{"formula": "a-Al0.59P0.23Si0.18O1.82", "xc": "r²SCAN+rVV10", "remark": "a learned potential made the glass; this method failed its lab check; its conductivities tend to be low", "AF thermal conductivity at 300 K [W/m·K]": 1.03, "coefficient of thermal diffusivity at 300 K [mm²/s]": 0.497}
{"formula": "a-SiCaOxNy (Si:Ca = 85:15, O:N = 48:52)", "xc": "r²SCAN+rVV10", "remark": "a learned potential made the glass; this method failed its lab check; its conductivities tend to be low", "AF thermal conductivity at 300 K [W/m·K]": 1.07, "coefficient of thermal diffusivity at 300 K [mm²/s]": 0.535}
{"formula": "a-Si0.75Na0.25O1.625", "xc": "r²SCAN+rVV10", "remark": "a learned potential made the glass; this method failed its lab check; its conductivities tend to be low", "AF thermal conductivity at 300 K [W/m·K]": 0.881, "coefficient of thermal diffusivity at 300 K [mm²/s]": 0.471}
{"formula": "a-SiMgOxNy (Si:Mg = 87:13, O:N = 42:58)", "xc": "r²SCAN+rVV10", "remark": "a learned potential made the glass; this method failed its lab check; its conductivities tend to be low", "AF thermal conductivity at 300 K [W/m·K]": 1.19, "coefficient of thermal diffusivity at 300 K [mm²/s]": 0.590}
{"formula": "a-Ge0.22Sb0.2Se0.19S0.39", "xc": "r²SCAN+rVV10", "remark": "a learned potential made the glass; this method failed its lab check; its conductivities tend to be low", "AF thermal conductivity at 300 K [W/m·K]": 0.180, "coefficient of thermal diffusivity at 300 K [mm²/s]": 0.130}
{"formula": "a-Si-H (8 at.% H, balance Si, ρ = 2.414 g/cm³)", "xc": "r²SCAN+rVV10", "remark": "a learned potential made the glass; this method failed its lab check; its conductivities tend to be low", "AF thermal conductivity at 300 K [W/m·K]": 0.740, "coefficient of thermal diffusivity at 300 K [mm²/s]": 0.415}
{"formula": "a-In0.72Zn0.28O1.36", "xc": "r²SCAN+rVV10", "remark": "a learned potential made the glass; this method failed its lab check; its conductivities tend to be low", "AF thermal conductivity at 300 K [W/m·K]": 0.801, "coefficient of thermal diffusivity at 300 K [mm²/s]": 0.314}
{"formula": "a-Zn0.55Sn0.3In0.15O1.38", "xc": "r²SCAN+rVV10", "remark": "a learned potential made the glass; this method failed its lab check; its conductivities tend to be low", "AF thermal conductivity at 300 K [W/m·K]": 0.776, "coefficient of thermal diffusivity at 300 K [mm²/s]": 0.300}
{"formula": "a-Si–C–N (33 at.% Si, 50 at.% C and 17 at.% N, ρ = 2.460 g/cm³)", "xc": "r²SCAN+rVV10", "remark": "a learned potential made the glass; this method failed its lab check; its conductivities tend to be low", "AF thermal conductivity at 300 K [W/m·K]": 1.16, "coefficient of thermal diffusivity at 300 K [mm²/s]": 0.613}
{"formula": "a-Ge0.08Te0.4Se0.52", "xc": "r²SCAN+rVV10", "remark": "a learned potential made the glass; this method failed its lab check; its conductivities tend to be low", "AF thermal conductivity at 300 K [W/m·K]": 0.133, "coefficient of thermal diffusivity at 300 K [mm²/s]": 0.110}
{"formula": "a-Si0.61Al0.3Ge0.09O1.85", "xc": "r²SCAN+rVV10", "remark": "a learned potential made the glass; this method failed its lab check; its conductivities tend to be low", "AF thermal conductivity at 300 K [W/m·K]": 0.879, "coefficient of thermal diffusivity at 300 K [mm²/s]": 0.485}
{"formula": "amorphous silicon-hydrogen (87.5 at.% Si and 12.5 at.% H, ρ = 2.4 g/cm³)", "xc": "r²SCAN+rVV10", "remark": "a learned potential made the glass; this method failed its lab check; its conductivities tend to be low", "AF thermal conductivity at 300 K [W/m·K]": 0.708, "coefficient of thermal diffusivity at 300 K [mm²/s]": 0.392}
{"formula": "a-Ta0.58Ga0.19Ti0.16Nb0.07O2.23", "xc": "r²SCAN+rVV10", "remark": "a learned potential made the glass; this method failed its lab check; its conductivities tend to be low", "AF thermal conductivity at 300 K [W/m·K]": 0.753, "coefficient of thermal diffusivity at 300 K [mm²/s]": 0.328}
{"formula": "a-Si0.12Te0.8Se0.08", "xc": "r²SCAN+rVV10", "remark": "a learned potential made the glass; this method failed its lab check; its conductivities tend to be low", "AF thermal conductivity at 300 K [W/m·K]": 0.129, "coefficient of thermal diffusivity at 300 K [mm²/s]": 0.117}
{"formula": "a-Ge0.05Te0.85Se0.1", "xc": "r²SCAN+rVV10", "remark": "a learned potential made the glass; this method failed its lab check; its conductivities tend to be low", "AF thermal conductivity at 300 K [W/m·K]": 0.140, "coefficient of thermal diffusivity at 300 K [mm²/s]": 0.123}
{"formula": "a-Sn0.71Ga0.29O1.855", "xc": "r²SCAN+rVV10", "remark": "a learned potential made the glass; this method failed its lab check; its conductivities tend to be low", "AF thermal conductivity at 300 K [W/m·K]": 0.820, "coefficient of thermal diffusivity at 300 K [mm²/s]": 0.331}